DFT results

When KSi [I41/acd] (at 300 K) is calculated with r²SCAN, the median mean free path (MFP) of heat-conducting phonons is 9.8 nm, the v_median of heat-carrying phonons is 2.2 km s⁻¹ and the κ-weighted median phonon relaxation time is 4.0 ps.

We ran r²SCAN on MgCu2Si [Cmcm] and found that its ρ × λ (worst axis) is 12.7 ×10⁻¹⁶ Ω m².